Q: What does DFT (r2SCAN) give for La2Bi2O7 in Fd-3m?
A: The calculated Eg^SOC is 0.00 eV.

Q: What does DFT (r2SCAN) give for Sc₅Mg₂RuIr₂ in P4/mbm?
A: The calculated Eg^SOC is 0.00 eV.

Q: What does DFT (r2SCAN) give for Mn2Pt5In in Pbam?
A: The calculated Eg^SOC is 0.00 eV.

Q: What does DFT (r2SCAN) give for Sr₂MgSn₈ in P4/mmm?
A: The calculated Eg^SOC is 0.00 eV.

As measured, CePt5 (P6/mmm) has a band gap of 0 eV (a metal, no gap).
Q: What does DFT (r2SCAN) give for CePt₅ in P6/mmm?
A: The calculated Eg^SOC is 0.00 eV.

Task: estimate the DFT (r2SCAN) result for Ca₆Au₂Sn₇ in C2/m.
Answer: calculated Eg^SOC 0.00 eV

Q: What does DFT (r2SCAN) give for LaNi₂SbN in Cmcm?
A: The calculated Eg^SOC is 0.00 eV.

Q: What does DFT (r2SCAN) give for Y₃SnN in Cmcm?
A: The calculated Eg^SOC is 0.00 eV.

Q: What does hybrid DFT (HSE06) give for GeTaTe₄ in Cmc2₁?
A: The calculated Eg^SOC is 0.00 eV.

Task: estimate the r2SCAN+rVV10 result for Sr2SnBi2 in P4/mbm.
Answer: calculated Eg^SOC 0.00 eV

Q: What does DFT (r2SCAN) give for Pd₃GaSn in P2₁/m?
A: The calculated Eg^SOC is 0.00 eV.

Task: estimate the DFT (r2SCAN) result for Sc₅Pt₄Zn in P4/mmm.
Answer: calculated Eg^SOC 0.00 eV

Q: What does DFT (r2SCAN) give for Ag5Au5Sn2 in C2/m?
A: The calculated Eg^SOC is 0.00 eV.

Task: estimate the DFT (r2SCAN) result for SrAu6Si2 in P4/mmm.
Answer: calculated Eg^SOC 0.00 eV

Q: What does DFT (r2SCAN) give for CoAu3Zn4 in P4/mmm?
A: The calculated Eg^SOC is 0.00 eV.

Task: estimate the hybrid DFT (HSE06) result for a substitutionally disordered alloy of SrCuTe₀.₂₃₃S₀.₇₆₇F in P4/nmm.
Answer: calculated Eg^SOC 2.70 eV and calculated band-gap bowing 0.32 eV